DFT results

Q: What does r²SCAN give for Al8C3N4 in R-3m, #166 (600 K)?
A: The Λ_median of heat-carrying phonons is 23 nm, the thermal-conductivity-weighted median phonon group velocity is 5.2 km s⁻¹ and the median phonon lifetime (heat-carrying modes) is 4.0 ps.

Task: estimate the r²SCAN result for La2N2Te in C2/c, #15.
Answer: hull distance 32 meV atom⁻¹, atomisation energy per atom 5.48 eV per atom, mass density 6.53 g/cm³ and formation energy E_f calculated with spin–orbit coupling (SOC) -1.532 eV per atom

Q: What does r²SCAN give for CuPtIrS4 in Imma?
A: The principal component of the electric field gradient at the copper site is -0.23 ×10²¹ V/m², the absolute value of eQV_zz/h at the copper nucleus is 1.24 MHz and the highest pure quadrupole resonance frequency of copper is 0.664 MHz.

Task: estimate the r²SCAN result for Pt7Al in Fm-3m, #225 (remark: metallic, and in good metals electrons carry most of the heat).
Answer: electronic thermal conductivity from the Wiedemann–Franz law at 300 K 41 W/(m K), ratio of bulk to shear moduli (K/G) 3.85, P-wave velocity V_P 4.25 km s⁻¹, S-wave velocity V_S 1.87 km s⁻¹, Debye velocity 2.11 km s⁻¹, characteristic Debye temperature Θ 254 K and minimum lattice thermal conductivity κ_min 0.73 W/(m K)

Task: estimate the r²SCAN+rVV10 result for C4H8Cl2O in C2/c, #15.
Answer: hull distance 156 meV atom⁻¹, atomisation energy per atom 4.00 eV per atom and mass density 1.41 g/cm³

Task: estimate the r²SCAN result for BaScMgPt2 in I-4m2, #119.
Answer: Ba 5p electron count per atom (filled states) 6.0, E_F-referenced center of mass of the occupied Ba 5p partial DOS -13.68 eV, Sc 3d electron count per atom (filled states) 1.8, E_F-referenced center of mass of the occupied Sc 3d partial DOS -2.47 eV, Pt 5d electron count per atom (filled states) 9.3 and E_F-referenced center of mass of the occupied Pt 5d partial DOS -3.42 eV

Task: estimate the r²SCAN+U result for BaV2O5 in Pmmn.
Answer: absolute value of eQV_zz/h at the vanadium nucleus 10.8 MHz and highest pure quadrupole resonance frequency of vanadium 2.19 MHz

Q: What does HSE06 give for a copper monovacancy (VCu) in Cu2MgSnTe4 in I-42m, #121?
A: The charge-state transition level (1-/0) referenced to the VBM is 0.06 eV and the charge-state transition level (1-/0) under the CBM is 0.88 eV.

Task: estimate the r²SCAN result for Ca2Zn4Ga3Sn in P-4m2, #115.
Answer: imaginary part of the interband dielectric function at 0.5 eV 29, imaginary part of the interband dielectric function at 0.75 eV 25, imaginary part of the interband dielectric function at 1 eV 17, imaginary part of the interband dielectric function at 1.25 eV 11, imaginary part of the interband dielectric function at 1.5 eV 17 and imaginary part of the interband dielectric function at 2 eV 21

Q: What does HSE06+BSE give for SrMg5Se6 in C2/m, #12?
A: The refractive index at λ = 589 nm from the Bethe–Salpeter equation is 2.786.

Task: estimate the r²SCAN result for Co3Pt12Zn in P4/mmm.
Answer: net magnetization 0.6 Bohr magnetons per atom

Q: What does r²SCAN+rVV10 give for P-43m Cu3TaS4(110) covered by Im-3 IrSb3(110)?
A: The shortest interfacial contact distance is 2.42 Å.

Task: estimate the r²SCAN+U and HSE06 result for Ca6Ni5O15 in P2_1, #4.
Answer: electronic contribution to the dielectric constant 5.19, real part of the refractive index 2.28, birefringence 0.589, sub-gap reflectivity R 0.152, α_el 41.2 Å³ per formula unit and highest infrared-active longitudinal optical mode frequency 686 cm^-1

Task: estimate the r²SCAN result for scheelite LuNbO4 in I41/a.
Answer: hull distance 0.0 meV atom⁻¹, atomisation energy per atom 7.11 eV per atom and mass density 7.73 g/cm³

Task: estimate the r²SCAN result for MnNi2InN in P4/mmm.
Answer: bulk resistivity times mean free path along the axis where the product is largest 16.9 ×10⁻¹⁶ Ω m²

Task: estimate the r²SCAN+rVV10 result for BiGaSe in P3m1, #156.
Answer: bulk modulus B_0 32 GPa